Simulation summary

compound; space group; system; theory; Sommerfeld constant [mJ/(mol K²)]
intermetallic Ti2PdCu2Zn2; R-3m; (10-11) face, 7.2 Å thick layer; PBEsol+DMFT; 14.343